Computed values

## MnPdNiGe (F-43m)
GGA-PBEsol results
volume of the conventional unit cell: 210.4 Å³
number of atoms in the cell: 16

## CsGaBr3 (Fm-3m)
r2SCAN+rVV10 results
volume of the conventional unit cell (Z = 8): 1297 Å³

## KBiHf2O6 (R3)
HSE06 hybrid DFT results
volume of the conventional unit cell (hexagonal axes): 418.6 Å³
number of formula units Z: 3

## Co2PtNiSi2 (P-4m2)
PET-OMat-S (machine-learned potential) results
volume of the conventional unit cell: 78.94 Å³
number of atoms in the cell: 6
volume per atom: 13.16 Å³